monoclinic Na₃O₄Ru (space group C2/m, monoclinic)
functional: r2SCAN
vibrational free energy (50 K): 60 meV/atom
vibrational free energy (100 K): 59 meV/atom
vibrational free energy (200 K): 50 meV/atom
vibrational free energy (298 K): 33 meV/atom
vibrational free energy (600 K): -56 meV/atom
vibrational free energy (1000 K): -231 meV/atom

trigonal AsMgO₆Sb (space group P3̄1c, trigonal)
functional: r2SCAN
vibrational free energy (50 K): 80 meV/atom
vibrational free energy (100 K): 79 meV/atom
vibrational free energy (200 K): 73 meV/atom
vibrational free energy (298 K): 61 meV/atom
vibrational free energy (600 K): -9 meV/atom
vibrational free energy (1000 K): -156 meV/atom

orthorhombic Lu₃O₇Ru (space group Amm2, orthorhombic)
functional: r2SCAN
vibrational free energy (50 K): 61 meV/atom
vibrational free energy (100 K): 59 meV/atom
vibrational free energy (200 K): 48 meV/atom
vibrational free energy (298 K): 30 meV/atom
vibrational free energy (600 K): -65 meV/atom
vibrational free energy (1000 K): -246 meV/atom

Y6NiSi2S14 (space group P3)
functional: r2SCAN
vibrational free energy (50 K): 42 meV/atom
vibrational free energy (100 K): 40 meV/atom
vibrational free energy (200 K): 25 meV/atom
vibrational free energy (298 K): 1 meV/atom
vibrational free energy (600 K): -113 meV/atom
vibrational free energy (1000 K): -323 meV/atom

cubic AgCr₄MnSe₈ (space group F4̄3m, cubic)
functional: r2SCAN
vibrational free energy (50 K): 30 meV/atom
vibrational free energy (100 K): 26 meV/atom
vibrational free energy (200 K): 7 meV/atom
vibrational free energy (298 K): -23 meV/atom
vibrational free energy (600 K): -159 meV/atom
vibrational free energy (1000 K): -398 meV/atom

AgGeSiP3 (space group Cm)
functional: r2SCAN
vibrational free energy (50 K): 47 meV/atom
vibrational free energy (100 K): 44 meV/atom
vibrational free energy (200 K): 29 meV/atom
vibrational free energy (298 K): 6 meV/atom
vibrational free energy (600 K): -106 meV/atom
vibrational free energy (1000 K): -312 meV/atom

hexagonal CoMn₃O₈ (space group P6₃mc, hexagonal)
functional: r²SCAN+U
vibrational free energy (50 K): 83 meV/atom
vibrational free energy (100 K): 82 meV/atom
vibrational free energy (200 K): 78 meV/atom
vibrational free energy (298 K): 67 meV/atom
vibrational free energy (600 K): 3 meV/atom
vibrational free energy (1000 K): -135 meV/atom

cubic Fr₂NaCmBr₆ (space group Fm3̄m, cubic)
functional: r²SCAN+rVV10
vibrational free energy (50 K): 12 meV/atom
vibrational free energy (100 K): 0.0 meV/atom
vibrational free energy (200 K): -40 meV/atom
vibrational free energy (298 K): -91 meV/atom
vibrational free energy (600 K): -292 meV/atom
vibrational free energy (1000 K): -619 meV/atom

C6H8N2 (space group P21/c)
functional: r²SCAN+rVV10
vibrational free energy (50 K): 226 meV/atom
vibrational free energy (100 K): 225 meV/atom
vibrational free energy (200 K): 220 meV/atom
vibrational free energy (298 K): 211 meV/atom
vibrational free energy (600 K): 169 meV/atom
vibrational free energy (1000 K): 78 meV/atom

trigonal GeNiO₆Te (space group P3̄1c, trigonal)
functional: r²SCAN+U
vibrational free energy (50 K): 78 meV/atom
vibrational free energy (100 K): 77 meV/atom
vibrational free energy (200 K): 71 meV/atom
vibrational free energy (298 K): 58 meV/atom
vibrational free energy (600 K): -15 meV/atom
vibrational free energy (1000 K): -166 meV/atom

tetragonal Ba₂GaMoO₆ (space group I4/mmm, tetragonal)
functional: r²SCAN+U
vibrational free energy (50 K): 56 meV/atom
vibrational free energy (100 K): 54 meV/atom
vibrational free energy (200 K): 44 meV/atom
vibrational free energy (298 K): 25 meV/atom
vibrational free energy (600 K): -72 meV/atom
vibrational free energy (1000 K): -256 meV/atom

Na2TiCl4 (space group Pbam)
functional: r²SCAN+U
vibrational free energy (50 K): 29 meV/atom
vibrational free energy (100 K): 25 meV/atom
vibrational free energy (200 K): 5 meV/atom
vibrational free energy (298 K): -26 meV/atom
vibrational free energy (600 K): -165 meV/atom
vibrational free energy (1000 K): -408 meV/atom